Calculations on orthorhombic PbZn4Te5 in #44 with SG4 yield a unit-cell volume of 614.5 Å³, a number of formula units Z of 2 and a volume per atom of 30.72 Å³.

Calculations on K4NiP2S8 in P-1 with BEEF-vdW yield a unit-cell volume (Z = 1) of 416.9 Å³.

Calculations on triclinic MoO3 (molybdenum trioxide) in #2 with r²SCANh yield a unit-cell volume of 857.6 Å³, a number of atoms in the cell of 64 and a volume per atom of 13.40 Å³.

With r2SCAN, we obtain for monoclinic KMgAuSe2 in #13 a unit-cell volume (10 atoms) of 277.4 Å³ and a volume per atom of 27.74 Å³.

Calculations on LaY3P4 in Pm-3m with r2SCAN yield a unit-cell volume of 193.8 Å³ and a number of formula units Z of 1.

Calculations on LaPd2Al10 in Fmmm with MS2 yield a unit-cell volume of 889.2 Å³ and a number of atoms in the cell of 52.

Calculations on monoclinic Pd4SiGe3 in #6 with PBEsol yield a unit-cell volume of 124.1 Å³ and a number of atoms in the cell of 8.

Calculations on Zr2N2O in I4/mmm with LDA yield a unit-cell volume of 169.7 Å³ and a number of atoms in the cell of 10.

With r2SCAN, we obtain for ZnSn3 in P63/mmc a unit-cell volume (Z = 2) of 195.8 Å³.

With PET-OMAD-S (machine-learned potential), we obtain for fluorite-type PtSn2 in Fm-3m a unit-cell volume (Z = 4) of 268.2 Å³ and a volume per atom of 22.35 Å³.

Calculations on trigonal Cd3ZnSe4 in #156 with Stillinger-Weber (force field) yield a unit-cell volume (8 atoms) of 210.6 Å³ and a volume per atom of 26.32 Å³.

Calculations on orthorhombic RuAg in #51 with MACE-MPA-0 (machine-learned potential) yield a unit-cell volume of 63.16 Å³, a number of atoms in the cell of 4 and a volume per atom of 15.79 Å³.

With r2SCAN, we obtain for triclinic Ca7La5Os4O24 in #1 a unit-cell volume (40 atoms) of 538.4 Å³.

Calculations on tetragonal K3NaSn3Se8 in #125 with BLYP yield a unit-cell volume of 1069 Å³ and a number of formula units Z of 2.

With r²SCAN+rVV10, we obtain for trigonal Al7Cr3Te14 in #147 a unit-cell volume (Z = 2) of 1459 Å³ and a volume per atom of 30.39 Å³.

Calculations on orthorhombic HfFeB4 in #65 with MACE-MPA-0 (machine-learned potential) yield a unit-cell volume (24 atoms) of 204.5 Å³.

Calculations on trigonal TiMoAlC in #164 with PET-OMat-S (machine-learned potential) yield a unit-cell volume (Z = 2) of 109.3 Å³.

Calculations on Nb (niobium) with AM05 yield a unit-cell volume of 34.76 Å³, a number of atoms in the cell of 2 and a volume per atom of 17.38 Å³.

Calculations on monoclinic Li2NdPmSe4 in #10 with r2SCAN yield a unit-cell volume (Z = 1) of 198.2 Å³.

Calculations on tetragonal SrLaGaO4 (strontium lanthanum gallate) in #107 with MACE-MPA-0 (machine-learned potential) yield a unit-cell volume (14 atoms) of 190.7 Å³.

Calculations on rhombohedral Ba2ScBiO6 in #148 with optB88-vdW yield a unit-cell volume (hexagonal axes) of 449.4 Å³ and a number of formula units Z of 3.

Calculations on tetragonal Sc4PS4 in #87 with PBEsol yield a unit-cell volume of 343.0 Å³ and a number of atoms in the cell of 18.

Calculations on cubic TiMnPtAl in #216 with r2SCAN yield a unit-cell volume (16 atoms) of 217.6 Å³.

With PET-OMat-S (machine-learned potential), we obtain for monoclinic HfTa2Sn in #11 a unit-cell volume (8 atoms) of 163.2 Å³.